Sc2Zn3Ga2 (space group C2/m) | DFT-r2SCAN | electric field gradient V_zz at Sc 1.26 ×10²¹ V/m² | η_Q(Sc) 0.79 | Sc NQCC (absolute value) 6.68 MHz | frequency of the uppermost Sc NQR line 1.34 MHz | electric field gradient V_zz at Ga 5.69 ×10²¹ V/m² | η_Q(Ga) 0.77
Ca2GaBi2 (space group Cmc21) | r²SCAN+rVV10 | lightness in the CIE L*a*b* color space 75 | CIELAB a* (+ red, − green) 0.00 | b* value -2 | C* (CIELAB color) 2